monoclinic SrTeSe2 (space group No. 6) by hybrid DFT (HSE06) → calculated E_gap 0.00 eV
orthorhombic IrV (space group No. 65) by DFT (r2SCAN) → ħω_p 3.43 eV, RMS Fermi velocity 3.37 ×10⁵ m/s, electrical resistivity times electron MFP 14.9 ×10⁻¹⁶ Ω m², lowest plasma frequency ωp 2.86 eV, maximum plasma frequency 4.07 eV, product of bulk resistivity and mean free path (ρ0λ) along the optimal axis 10.3 ×10⁻¹⁶ Ω m²
trigonal Ti2MnS6 (space group No. 164), (0001) surface plane by DFT (r2SCAN) → surface energy σ 0.05 J/m²
orthorhombic BTO, sheared by +3.38% between the [100] and [001] axes by DFT-PBEsol → lowest optical-branch frequency at the BZ center (negative for an imaginary mode) 157.0 1/cm, ε∞ (isotropic average) 5.954, polarization-averaged long-wavelength refractive index 2.440; vs experiment: unstrained BaTiO3 (P4mm): electronic permittivity 5.8 (square of refractive index); unstrained BaTiO3 (orthorhombic, Amm2): refractive index 2.395 (at 589 nm, least principal value)
ZrGeTe4 (space group Cmc21) by r2SCAN+rVV10 shifted to the HSE06 gap → RI (long-wavelength limit) 3.67, electronic contribution to the dielectric constant 13.5, refractive index at 589 nm 4.16, optical birefringence (λ → ∞) 0.551, birefringence value (Δn) at λ = 589 nm 0.915, photon energy hν at the 1 per micron onset of direct absorption 1.11 eV
orthorhombic AlCu2Zr2 (space group No. 65) by DFT (r2SCAN) → volume 16.9 Å3/atom
tetragonal In5PdCo4 (space group No. 123) by r2SCAN + SOC → orbital contribution to the Pd magnetic moment with spins oriented along the a axis 0.003 μ_B, orbital contribution to the Pd magnetic moment with spins oriented along the c axis -0.002 μ_B
orthorhombic WVB4 (space group No. 47), (1+1) SL by DFT (r2SCAN) → volume 8.3 Å3/atom